{"formula": "Ti3NbNi2", "sg": "P4/mmm", "xc": "optB86b-vdW", "remark": "doubtful: it includes the strain energy of another functional's geometry", "formation energy [eV per atom]": -0.23}
{"formula": "Al2SrBa", "sg": "Cmcm, #63", "xc": "HSE06", "remark": "doubtful: it includes the strain energy of another functional's geometry", "formation energy [eV per atom]": -0.25}